DFT-PBE run on InTeCl (Pmmn) finished: conventional cell volume (Z = 2) = 203.1 Å³
DFT-PBEsol run on BAlN₂ (Cm) finished: conventional cell volume = 129.7 Å³, number of formula units Z = 4
DFT (LDA) run on Zr4CN3 (Cmmm) finished: conventional cell volume (Z = 2) = 188.6 Å³, volume per atom = 11.79 Å³
DFT-PBE run on layered hexagonal ScN finished: conventional cell volume (4 atoms) = 54.37 Å³
PET-MAD-S 1.6 (machine-learned potential) run on Sn₅Si₁₁ (Pm) finished: conventional cell volume = 388.9 Å³, number of atoms in the cell = 16
LAK run on KSrP (P4/nmm) finished: conventional cell volume = 214.8 Å³, number of atoms in the cell = 6, volume per atom = 35.80 Å³
PBE0 run on tetragonal PdS finished: conventional cell volume (16 atoms) = 275.5 Å³, volume per atom = 17.22 Å³
DFT (r2SCAN) run on LiCu₃ (Pm3̄m) finished: conventional cell volume (4 atoms) = 46.10 Å³